{"compound": "tetragonal SrZrSb", "space_group": "P4/nmm", "method": "r2SCAN+rVV10", "computed band gap [eV]": 0.0}